ilmenite-type MnNiO3; r2SCAN+U; me* (DOS): 12 mₑ; effective conduction band density of states (300 K): 9.9e+20 per cm³; energy separation to the next conduction band of the same spin: 0.06 eV; energy separation to the opposite-spin conduction band minimum: 0.69 eV; hole effective mass: 1.9 mₑ; density-of-states mass md* for holes: 7.2 mₑ